We ran r2SCAN+rVV10 on SmBiO4 (C2/c, no. 15) (remark: 4f moments left out) and found that its magnetic moment per formula unit is 0.00 μB.
When V5Ge3 (I4/mcm, no. 140) is calculated with revPBE, the magnetic moment per formula unit is 0.00 μB.
When Ag2PtBr5 (P-1, no. 2) is calculated with r2SCAN+rVV10, the magnetic moment per formula unit is 0.00 μB.
When Ba2LaRuO6 (R-3, no. 148) is calculated with r2SCAN (remark: other calculations of this phase find no net moment), the magnetic moment per formula unit is 3.0 μB.
When LaLuSi (I4/mmm, no. 139) is calculated with r2SCAN+rVV10, the magnetic moment per formula unit is 0.92 μB.
When K3MnO4 (P213) is calculated with r2SCAN+U, the magnetic moment per formula unit is 2.0 μB.
When Ge2SiO6 (I-42d, no. 122) is calculated with PBE, the magnetic moment per formula unit is 0.00 μB.
We ran r2SCAN on YNi (Cmcm, no. 63) and found that its magnetic moment per formula unit is 0.00 μB.
When NaMoO2 (P-1, no. 2) is calculated with HSE06, the magnetic moment per formula unit is 0.00 μB.
We ran LDA on LiOsCl6 (R-3, no. 148) (remark: another spin order may be lower) and found that its magnetic moment per formula unit is 2.90 μB.
We ran r2SCAN+rVV10 on TlAlS2 (I4/mcm) and found that its magnetic moment per formula unit is 0.00 μB.
We ran PBEsol on L12 Fe3Pt (Pm-3m, no. 221) and found that its magnetic moment per formula unit is 8.34 μB.
We ran r2SCAN+U on NaMnO2 (P21/c) and found that its magnetic moment per formula unit is 0.00 μB.
When Mn2GeS4 (Pnma) is calculated with r2SCAN, the magnetic moment per formula unit is 0.00 μB.
We ran PBEsol+SOC on Fe14CoNi (I4/mmm, no. 139) (remark: another spin order may be lower) and found that its magnetic moment per formula unit is 35.43 μB.
When Ca2MnSbO6 (C2/m, no. 12) is calculated with r2SCANh (remark: not the ground state), the magnetic moment per formula unit is 4.0 μB.
When Rb2HgNp2Se6 (C2/m) is calculated with r2SCAN+rVV10, the magnetic moment per formula unit is 0.00 μB.
When Ti3Tc2In (P4/mmm, no. 123) is calculated with r2SCAN, the magnetic moment per formula unit is 0.00 μB.
When Ag3In(CN)6 (P-31m, no. 162) is calculated with r2SCAN, the magnetic moment per formula unit is 0.00 μB.
When Li2CaPuS4 (I-4m2, no. 119) is calculated with r2SCAN, the magnetic moment per formula unit is 0.00 μB.
We ran PBEsol on Cs4CrSe2S2 (C2, no. 5) (remark: another spin order may be lower) and found that its magnetic moment per formula unit is 2.00 μB.
We ran r2SCAN on BaNi3As2 (C2/m, no. 12) and found that its magnetic moment per formula unit is 0.00 μB.
We ran PBEsol on Hf3Ta2CrN6 (P3m1, no. 156) (remark: another spin order may be lower) and found that its magnetic moment per formula unit is 2.19 μB.
When AuNb29N50 (Amm2, no. 38) is calculated with r2SCAN, the magnetic moment per formula unit is 0.00 μB.